Simulation summary

* monoclinic CaFeO$_{2}$I (No. 12): r2SCAN+U distance between the nearest iron and oxygen atoms 1.89 Å, distance between the nearest calcium and oxygen atoms 2.30 Å, distance between the nearest calcium and iodine atoms 3.18 Å
* hexagonal intermetallic BaMg$_{3}$Au$_{2}$ (No. 191): r²SCAN distance between the nearest magnesium and gold atoms 2.84 Å, distance between the nearest barium and gold atoms 3.46 Å
* triclinic C$_{14}$H$_{32}$B$_{2}$CoO$_{18}$ (No. 2): r2SCAN+rVV10 distance between the nearest hydrogen and oxygen atoms 0.97 Å, distance between the nearest hydrogen and carbon atoms 1.08 Å, distance between the nearest carbon and oxygen atoms 1.26 Å, distance between the nearest boron and oxygen atoms 1.36 Å, smallest carbon–carbon separation d$_{min}$ 1.38 Å, distance between the nearest cobalt and oxygen atoms 2.03 Å
* orthorhombic Ti$_{2}$Ge$_{3}$Si (No. 20): r²SCAN distance between the nearest germanium and silicon atoms 2.56 Å, distance between the nearest titanium and germanium atoms 2.60 Å, distance between the nearest titanium and silicon atoms 2.60 Å